potassium thallium telluride (KTlTe₃) (space group P1) was studied in r2SCAN, where its volume of the unit cell (Z = 1) equals 189.1 Å³ and its volume per atom equals 37.81 Å³.
Within r2SCAN, Sr3MoO6 (space group P1) is found to have a volume of the conventional unit cell of 853.2 Å³ and a number of atoms in the cell of 60.
Mg₃Se₂Te (space group I4̄m2) was studied in vdW-DF-C09, where its cell volume equals 347.9 Å³, its number of formula units Z equals 2 and its volume per atom equals 28.99 Å³.
Rb₂MgGeCl₆ (space group R3̄) was studied in r2SCAN+rVV10, where its unit cell volume (hexagonal axes, Z = 3) equals 791.4 Å³.
titanium platinum silicide (TiPtSi₂) (space group Cmcm) was studied in HSEsol, where its volume of the unit cell equals 238.4 Å³, its number of formula units Z equals 4 and its volume per atom equals 14.90 Å³.
Within r2SCAN, gadolinium molybdenum oxide (Gd₂MoO₆) (space group Ccce) is found to have a unit cell volume (Z = 4) of 480.6 Å³.
Within r2SCAN, Cs2HgO2 (space group I4/mmm) is found to have a unit cell volume (Z = 2) of 284.2 Å³.
Sr₂P₇I (space group P2₁3) was studied in r2SCAN, where its volume of the conventional unit cell equals 1011 Å³ and its number of formula units Z equals 4.
Within PET-OMat-S+D3(BJ) (machine-learned potential), CdIn₂GeSb₄ (space group I4̄2m) is found to have a cell volume of 532.5 Å³ and a number of formula units Z of 2.
Gd3Pt4Au7 (space group Pnnm) was studied in PBE+U, where its cell volume equals 580.7 Å³ and its number of atoms in the cell equals 28.
Within r2SCAN+rVV10, thallium yttrium bromide (Tl₅YBr₈) (space group P1) is found to have a conventional cell volume of 452.1 Å³, a number of atoms in the cell of 14 and a volume per atom of 32.29 Å³.
MgCoAsCl (space group P3m1) was studied in PBEsol, where its unit-cell volume (Z = 1) equals 81.45 Å³.
Zr₄CN₃ (space group C2/m) was studied in PET-OMat-S (machine-learned potential), where its unit-cell volume equals 198.0 Å³ and its number of formula units Z equals 2.
Nb₁₂Rh₃Ir intermetallic (space group Pmmm) was studied in r2SCAN, where its cell volume V equals 273.0 Å³ and its number of formula units Z equals 1.
Within r2SCANh, Zn7AuTa16O48 (space group C2/m) is found to have a conventional cell volume (Z = 2) of 1660 Å³ and a volume per atom of 11.53 Å³.
Ti₂Ru₅ intermetallic (space group R3̄m) was studied in r2SCAN, where its unit cell volume (hexagonal axes) equals 302.2 Å³, its number of atoms in the cell equals 21 and its volume per atom equals 14.39 Å³.